Hf2TiVMo8 (P-4m2) by DFT-LDA (remark: doubtful: it includes the strain energy of another functional's geometry) → energy relative to the composition-weighted average of TiV3Mo8 and Hf3TiMo8 in their P-4m2 forms -0.999 meV per atom